Simulation summary

Formula  Symmetry  Theory  Result
YMgCu  C2/m, monoclinic  DFT (r2SCAN)  Y 4d orbital occupancy per atom 2.4; centroid of the occupied Y 4d PDOS (EF = 0) -1.76 eV; Cu 3d orbital occupancy per atom 9.7; centroid of the occupied Cu 3d PDOS (EF = 0) -3.39 eV
SrRuIrGe₂  I4̄m2, tetragonal  DFT (r2SCAN)  Ru 4d orbital occupancy per atom 7.6; centroid of the occupied Ru 4d PDOS (EF = 0) -2.17 eV; Ir 5d orbital occupancy per atom 8.2; centroid of the occupied Ir 5d PDOS (EF = 0) -2.93 eV; Ge 4s orbital occupancy per atom 1.5; centroid of the occupied Ge 4s PDOS (EF = 0) -9.15 eV